Simulation summary

According to GGA-PBEsol, CsZnI3 (space group Cmc21) (at 3 GPa) has a lowest zone-center optical phonon frequency (negative if imaginary) of 22.26 cm⁻¹, a mean electronic dielectric constant ε∞ of 4.725 and an orientationally averaged refractive index in the long-wavelength limit of 2.174.